crystal & symmetry & case & method & remark & result \\
\hline
hexagonal lanthanum sesquioxide & P$\bar{3}$m1 & ($\mathrm{Si_{La}}$–$\mathrm{Si_{La}}$) defect complex & HSE06 & shallow levels aren't counted & highest stable charge 3 e \\
Y$_{2}$BiO$_{2}$ & I4/mmm & +2.4% biaxial strain in the (100) plane, other dimensions held & PBEsol & - & lowest optical phonon at the zone centre (negative if imaginary) 49.49 cm⁻¹ \\
Li$_{4}$Mn$_{3}$Fe$_{3}$Sb$_{2}$O$_{16}$ & P1 & - & r2SCAN+U & - & electron density of states mass 3.6 m_e; effective density of conduction states at 300 K 1.7e+20 per cm³; distance to the next conduction band of its spin 0.04 eV; distance to the conduction bottom of the other spin 1.30 eV; hole mass 3.7 m_e; hole density of states mass 2.6 m_e \\
NaCrCl4 & C2/c & - & r2SCAN+U+rVV10 shifted to the HSE06 gap & - & refractive index at 589 nm (at 45° from a) 1.83; refractive index at 589 nm (along b) 1.87; refractive index at 589 nm (at 16° from c) 1.90 \\
Sm$_{2}$LuSi$_{6}$N$_{11}$ & P4bm & - & r2SCAN & - & formation energy -1.52 eV per atom \\
NaSeH & R3m & - & r2SCAN & - & nearest neighbours (H–Se) 1.47 Å; nearest neighbours (Na–Se) 3.06 Å \\
Cs2RbUBr8 & P2/m & - & HSE06 & - & computed least direct gap 1.24 eV \\
Ca$_{2}$Zn$_{3}$Al & Fmmm & - & r2SCAN & - & interband ε2 (0.5 eV) 40; interband ε2 (0.75 eV) 33; interband ε2 (1 eV) 35; interband ε2 (1.25 eV) 31; interband ε2 (1.5 eV) 21; interband ε2 (2 eV) 7.5 \\
Mn2TaS6 & C2/m & - & HSE06 & - & computed band gap 0.00 eV \\
TlLaS$_{2}$ & R$\bar{3}$m & - & r2SCAN+rVV10 & - & distance to the next valence band 1.02 eV \\
Ca$_{2}$Pd$_{2}$Au & C2/c & - & r2SCAN & - & absorption of a small sphere in water (400 to 700 nm) 24 μm²/μm³; absorption of a small sphere in water (700 to 1350 nm) 6.8 μm²/μm³ \\
MnAlGe & Pmmn & spins up-down-up-down & r2SCAN & doubtful & energy relative to the parallel start 95.35 meV per Mn atom \\